Calculated properties

At the diffusion Monte Carlo on cohesion (with LDA's fixed nodes, against r2SCAN) level, MgO (magnesium oxide) shows a ΔE_coh (DMC − DFT) of -0.11 eV/atom. At the DFT (r2SCAN) level, orthorhombic SrIrPt in Imma shows a saturation magnetisation μ_0M_s of 0.027 T and a P(EF) of -1 %. At the MACE-MPA-0 (machine-learned potential) level, orthorhombic La2Ru2Zn in Immm (remark: doubtful: the cell is unstable against strain in DFT) shows a bulk elastic modulus of 87 GPa. According to DFT (r2SCAN), trigonal Ba2(CN2)F2 in P-3m1 has a dE_g/dP of 47.0 meV/GPa, a computed volume deformation potential of the band gap aV of -2.58 eV, a computed logarithmic volume derivative of the minimum direct bandgap of -3.15 eV and a bulk modulus of elasticity of 54.9 GPa.